First-principles data

| crystal | symmetry | functional | unscreened plasma energy of free electrons [eV] | least unscreened plasma energy over polarisations [eV] | lowest plasmon [eV] | plasmonic quality −ε1/ε2 at 633 nm | sunlight absorbed by an opaque piece [%] | daylight through a 10 nm film [%] |
|---|---|---|---|---|---|---|---|---|
| Bi$_{2}$Sn$_{3}$In$_{2}$ | Pnnm | r²SCAN+rVV10 | 5.25 | 4.08 | 13.22 | 1.4 | 17 | 13 |